Calculated properties

When rhombohedral MoB$_2$ is calculated with r2SCAN, the unit cell volume (hexagonal axes) is 164.1 Å³ and the number of atoms in the cell is 18.
When IrPt in Cmmm is calculated with revTPSS, the conventional cell volume (4 atoms) is 59.24 Å³.